First-principles data

Crystal & Symmetry & Functional & Remark & ΔH$_{mix}$ relative to Ca$_{3}$InO (Pm-3m) and Mg$_{3}$InO (Pm-3m) [meV/atom] \\
\hline
Ca$_{2}$MgInO & P4/mmm & HSE06 & doubtful: it includes the strain energy of another functional's geometry & -15.73 \\